DFT results

| formula | symmetry | functional | result |
|---|---|---|---|
| wolframite-type ScTaO4 | P2/c | DFT-PBE | conventional cell volume (Z = 2) 143.0 Å³ |
| HfZr5C2N4 | Pm | DFT-r2SCAN | cell volume (12 atoms) 147.8 Å³ |